Simulation summary

At the r2SCAN+rVV10 level, InSiTe (#166) shows a G-modulus of 20.8 GPa, a Young's modulus E of 51.3 GPa, a Poisson's ratio (μ) of 0.23, a density of 5.02 g/cm³, a bulk modulus of elasticity of 29.3 GPa and a universal anisotropy index A^U of 1.1.
According to r2SCAN meta-GGA, YNi3B2 (P6/mmm) has a G-modulus of 96 GPa and a Young's modulus E of 249 GPa.
At the r2SCAN meta-GGA level, Sc4BS3 (#65) shows a G-modulus of 75 GPa and a Young's modulus E of 182 GPa.
According to r2SCAN meta-GGA, In3PtY4 (#123) has a G-modulus of 27.5 GPa, a Young's modulus E of 73.1 GPa, a Poisson's ratio (μ) of 0.33, a density of 7.37 g/cm³, a bulk modulus of elasticity of 70.1 GPa and a universal anisotropy index A^U of 1.9.